At the r2SCAN+rVV10 level, La2Au3As3 [P63/mcm] shows a plasma frequency ωp of 1.01 eV, an RMS Fermi velocity of 4.70 ×10⁵ m/s, a product of electrical resistivity ρ and carrier mean free path λ of 261 ×10⁻¹⁶ Ω m², a lowest plasma frequency ωp of 0.36 eV, a plasma frequency along the direction where it is highest of 1.21 eV and a ρλ product along the best axis of 189 ×10⁻¹⁶ Ω m².
According to DFT-r2SCAN, BaIn11 [I41/amd] has a plasma frequency ωp of 3.92 eV, an RMS Fermi velocity of 6.07 ×10⁵ m/s, a product of electrical resistivity ρ and carrier mean free path λ of 22.0 ×10⁻¹⁶ Ω m², a lowest plasma frequency ωp of 3.83 eV, a plasma frequency along the direction where it is highest of 4.10 eV and a ρλ product along the best axis of 20.4 ×10⁻¹⁶ Ω m².
At the DFT-r2SCAN level, Ba2Ag3Zn2 [C2/m] shows a plasma frequency ωp of 3.34 eV, an RMS Fermi velocity of 4.14 ×10⁵ m/s, a product of electrical resistivity ρ and carrier mean free path λ of 20.4 ×10⁻¹⁶ Ω m², a lowest plasma frequency ωp of 2.98 eV, a plasma frequency along the direction where it is highest of 3.73 eV and a ρλ product along the best axis of 17.2 ×10⁻¹⁶ Ω m².
According to DFT-r2SCAN, tetragonal Zr3Zn2Al [P4/mmm] has a plasma frequency ωp of 3.59 eV, an RMS Fermi velocity of 3.77 ×10⁵ m/s, a product of electrical resistivity ρ and carrier mean free path λ of 15.6 ×10⁻¹⁶ Ω m², a lowest plasma frequency ωp of 2.94 eV, a plasma frequency along the direction where it is highest of 3.88 eV and a ρλ product along the best axis of 12.6 ×10⁻¹⁶ Ω m².
According to DFT-r2SCAN, tetragonal HfMn2Ge2 [I4/mmm] has a plasma frequency ωp of 4.23 eV, an RMS Fermi velocity of 4.85 ×10⁵ m/s, a product of electrical resistivity ρ and carrier mean free path λ of 14.6 ×10⁻¹⁶ Ω m², a lowest plasma frequency ωp of 3.83 eV, a plasma frequency along the direction where it is highest of 4.94 eV and a ρλ product along the best axis of 12.2 ×10⁻¹⁶ Ω m².
At the DFT-r2SCAN level, La8Sn5As [I-4] shows a plasma frequency ωp of 1.25 eV, an RMS Fermi velocity of 1.43 ×10⁵ m/s, a product of electrical resistivity ρ and carrier mean free path λ of 49.8 ×10⁻¹⁶ Ω m², a lowest plasma frequency ωp of 0.99 eV, a plasma frequency along the direction where it is highest of 1.37 eV and a ρλ product along the best axis of 42.9 ×10⁻¹⁶ Ω m².
According to DFT-r2SCAN, rhombohedral Sc4Co2RhGa [R-3m] has a plasma frequency ωp of 1.30 eV, an RMS Fermi velocity of 2.12 ×10⁵ m/s, a product of electrical resistivity ρ and carrier mean free path λ of 66.1 ×10⁻¹⁶ Ω m², a lowest plasma frequency ωp of 0.44 eV, a plasma frequency along the direction where it is highest of 1.57 eV and a ρλ product along the best axis of 46.0 ×10⁻¹⁶ Ω m².
At the DFT-r2SCAN level, hexagonal Y3Pd2Au3 [P-62m] shows a plasma frequency ωp of 3.76 eV, an RMS Fermi velocity of 4.30 ×10⁵ m/s, a product of electrical resistivity ρ and carrier mean free path λ of 16.4 ×10⁻¹⁶ Ω m², a lowest plasma frequency ωp of 3.43 eV, a plasma frequency along the direction where it is highest of 3.91 eV and a ρλ product along the best axis of 16.0 ×10⁻¹⁶ Ω m².
According to DFT-r2SCAN, orthorhombic YAgSn3 [Pbcm] has a plasma frequency ωp of 3.94 eV, an RMS Fermi velocity of 5.88 ×10⁵ m/s, a product of electrical resistivity ρ and carrier mean free path λ of 20.8 ×10⁻¹⁶ Ω m², a lowest plasma frequency ωp of 3.08 eV, a plasma frequency along the direction where it is highest of 4.34 eV and a ρλ product along the best axis of 18.0 ×10⁻¹⁶ Ω m².
At the DFT-r2SCAN level, orthorhombic Mo3Cr [Cmmm] shows a plasma frequency ωp of 5.12 eV, an RMS Fermi velocity of 6.80 ×10⁵ m/s, a product of electrical resistivity ρ and carrier mean free path λ of 13.6 ×10⁻¹⁶ Ω m², a lowest plasma frequency ωp of 4.48 eV, a plasma frequency along the direction where it is highest of 5.44 eV and a ρλ product along the best axis of 11.7 ×10⁻¹⁶ Ω m².
At the DFT-r2SCAN level, rhombohedral Er2Fe17C3 [R-3m] shows a plasma frequency ωp of 2.16 eV, an RMS Fermi velocity of 2.01 ×10⁵ m/s, a product of electrical resistivity ρ and carrier mean free path λ of 24.3 ×10⁻¹⁶ Ω m², a lowest plasma frequency ωp of 2.06 eV, a plasma frequency along the direction where it is highest of 2.34 eV and a ρλ product along the best axis of 22.2 ×10⁻¹⁶ Ω m².
According to DFT-r2SCAN, orthorhombic VPd5Au2 [Pbam] has a plasma frequency ωp of 3.59 eV, an RMS Fermi velocity of 3.92 ×10⁵ m/s, a product of electrical resistivity ρ and carrier mean free path λ of 17.5 ×10⁻¹⁶ Ω m², a lowest plasma frequency ωp of 3.09 eV, a plasma frequency along the direction where it is highest of 4.30 eV and a ρλ product along the best axis of 13.3 ×10⁻¹⁶ Ω m².
At the DFT-r2SCAN level, rhombohedral ordered Sr0.25Ca0.75Mg2 [R3m] shows a plasma frequency ωp of 4.61 eV, an RMS Fermi velocity of 5.79 ×10⁵ m/s, a product of electrical resistivity ρ and carrier mean free path λ of 14.9 ×10⁻¹⁶ Ω m², a lowest plasma frequency ωp of 4.59 eV, a plasma frequency along the direction where it is highest of 4.64 eV and a ρλ product along the best axis of 14.7 ×10⁻¹⁶ Ω m².
According to DFT-r2SCAN, monoclinic CaAg3Au2 [C2/m] has a plasma frequency ωp of 5.02 eV, an RMS Fermi velocity of 8.29 ×10⁵ m/s, a product of electrical resistivity ρ and carrier mean free path λ of 17.1 ×10⁻¹⁶ Ω m², a lowest plasma frequency ωp of 3.80 eV, a plasma frequency along the direction where it is highest of 5.57 eV and a ρλ product along the best axis of 14.4 ×10⁻¹⁶ Ω m².
According to r2SCAN+rVV10, FeInO [P4/mmm] has a plasma frequency ωp of 5.08 eV, an RMS Fermi velocity of 6.54 ×10⁵ m/s, a product of electrical resistivity ρ and carrier mean free path λ of 14.9 ×10⁻¹⁶ Ω m², a lowest plasma frequency ωp of 1.70 eV, a plasma frequency along the direction where it is highest of 6.11 eV and a ρλ product along the best axis of 10.6 ×10⁻¹⁶ Ω m².
According to DFT-r2SCAN, orthorhombic Cr3NiB3 [Cmcm] has a plasma frequency ωp of 1.84 eV, an RMS Fermi velocity of 1.58 ×10⁵ m/s, a product of electrical resistivity ρ and carrier mean free path λ of 26.0 ×10⁻¹⁶ Ω m², a lowest plasma frequency ωp of 1.40 eV, a plasma frequency along the direction where it is highest of 2.08 eV and a ρλ product along the best axis of 21.9 ×10⁻¹⁶ Ω m².
According to DFT-r2SCAN, tetragonal Cu2Au3Ge [P4/mmm] has a plasma frequency ωp of 6.74 eV, an RMS Fermi velocity of 10.0 ×10⁵ m/s, a product of electrical resistivity ρ and carrier mean free path λ of 11.3 ×10⁻¹⁶ Ω m², a lowest plasma frequency ωp of 6.74 eV, a plasma frequency along the direction where it is highest of 6.75 eV and a ρλ product along the best axis of 10.9 ×10⁻¹⁶ Ω m².
At the DFT-r2SCAN level, orthorhombic ordered Ga0.6Al0.4 [Fdd2] shows a plasma frequency ωp of 9.22 eV, an RMS Fermi velocity of 12.6 ×10⁵ m/s, a product of electrical resistivity ρ and carrier mean free path λ of 7.68 ×10⁻¹⁶ Ω m², a lowest plasma frequency ωp of 9.06 eV, a plasma frequency along the direction where it is highest of 9.53 eV and a ρλ product along the best axis of 7.44 ×10⁻¹⁶ Ω m².
According to DFT-r2SCAN, trigonal Sc3ZrC2S2 [P3m1] has a plasma frequency ωp of 3.08 eV, an RMS Fermi velocity of 4.49 ×10⁵ m/s, a product of electrical resistivity ρ and carrier mean free path λ of 24.5 ×10⁻¹⁶ Ω m², a lowest plasma frequency ωp of 0.84 eV, a plasma frequency along the direction where it is highest of 3.72 eV and a ρλ product along the best axis of 17.1 ×10⁻¹⁶ Ω m².
At the DFT-r2SCAN level, tetragonal LaCuAuSi2 [I-4m2] shows a plasma frequency ωp of 4.61 eV, an RMS Fermi velocity of 7.49 ×10⁵ m/s, a product of electrical resistivity ρ and carrier mean free path λ of 17.9 ×10⁻¹⁶ Ω m², a lowest plasma frequency ωp of 4.42 eV, a plasma frequency along the direction where it is highest of 4.71 eV and a ρλ product along the best axis of 17.0 ×10⁻¹⁶ Ω m².
At the DFT-r2SCAN level, tetragonal La2Co3As4 [P-4m2] shows a plasma frequency ωp of 2.91 eV, an RMS Fermi velocity of 3.78 ×10⁵ m/s, a product of electrical resistivity ρ and carrier mean free path λ of 23.1 ×10⁻¹⁶ Ω m², a lowest plasma frequency ωp of 2.80 eV, a plasma frequency along the direction where it is highest of 2.96 eV and a ρλ product along the best axis of 22.0 ×10⁻¹⁶ Ω m².
At the DFT-r2SCAN level, orthorhombic YScPdCu [Amm2] shows a plasma frequency ωp of 3.79 eV, an RMS Fermi velocity of 4.23 ×10⁵ m/s, a product of electrical resistivity ρ and carrier mean free path λ of 15.7 ×10⁻¹⁶ Ω m², a lowest plasma frequency ωp of 3.05 eV, a plasma frequency along the direction where it is highest of 4.14 eV and a ρλ product along the best axis of 13.1 ×10⁻¹⁶ Ω m².
At the DFT-r2SCAN level, orthorhombic Y2RuGe [Amm2] shows a plasma frequency ωp of 2.94 eV, an RMS Fermi velocity of 3.98 ×10⁵ m/s, a product of electrical resistivity ρ and carrier mean free path λ of 23.9 ×10⁻¹⁶ Ω m², a lowest plasma frequency ωp of 2.13 eV, a plasma frequency along the direction where it is highest of 3.34 eV and a ρλ product along the best axis of 19.0 ×10⁻¹⁶ Ω m².
According to DFT-r2SCAN, tetragonal CaLaCo4B4 [P4/mmm] has a plasma frequency ωp of 3.12 eV, an RMS Fermi velocity of 3.80 ×10⁵ m/s, a product of electrical resistivity ρ and carrier mean free path λ of 20.4 ×10⁻¹⁶ Ω m², a lowest plasma frequency ωp of 2.99 eV, a plasma frequency along the direction where it is highest of 3.18 eV and a ρλ product along the best axis of 19.8 ×10⁻¹⁶ Ω m².